Computed values

| Crystal | Symmetry | Method | Result |
|---|---|---|---|
| Al2Ba2Sn2Sr | Immm | r²SCAN | energy above hull 19 meV/atom; cohesive energy 3.41 eV/atom; states at Fermi level 0.31 per eV per atom; unenhanced Sommerfeld coefficient 5.18 mJ/(mol K²); density 4.46 g/cm³; formation energy with spin-orbit coupling -0.619 eV/atom |
| Al2MgPd9 | P4/mmm | r²SCAN | energy above hull 37 meV/atom; cohesive energy 4.37 eV/atom; states at Fermi level 0.83 per eV per atom; unenhanced Sommerfeld coefficient 23.4 mJ/(mol K²); density 9.73 g/cm³ |